Simulation summary

1. alpha-quartz GeO2: PET-OMAD-S (machine-learned potential) unit cell volume 122.5 Å³, number of atoms in the cell 9
2. TiSi2-type TiGe2: r2SCAN unit cell volume (Z = 8) 379.9 Å³
3. SbAsTe3 (P21/m): PET-OMat-S (machine-learned potential) unit cell volume 332.3 Å³, number of atoms in the cell 10
4. CdGeP2 chalcopyrite: r2SCAN+rVV10 unit cell volume (16 atoms) 355.4 Å³
5. Ga4AsP3 (P-43m): r2SCANh unit cell volume 165.9 Å³, number of formula units Z 1
6. K4CdP2 (R-3m): N12-SX unit cell volume (hexagonal axes, Z = 3) 742.7 Å³
7. rock salt YSe (Fm-3m): PBE unit cell volume (Z = 4) 192.0 Å³, volume per atom 24.00 Å³
8. Sr2WTiO6 (C2/m): HISS unit cell volume 240.9 Å³, number of atoms in the cell 20
9. AgIO3 (R3m): vdW-DF3-opt2 unit cell volume (hexagonal axes, 15 atoms) 254.1 Å³, volume per atom 16.94 Å³
10. La2Ir4GaPb3 (P-4m2): r2SCAN+SOC unit cell volume (10 atoms) 222.3 Å³, volume per atom 22.23 Å³
11. Sn3MoS8 (P-6m2): r2SCAN+D3(BJ)-ATM+SOC unit cell volume (Z = 1) 258.8 Å³
12. Mg3Al4C4S (R-3m): r2SCAN unit cell volume (hexagonal axes) 884.9 Å³, number of atoms in the cell 72, volume per atom 12.29 Å³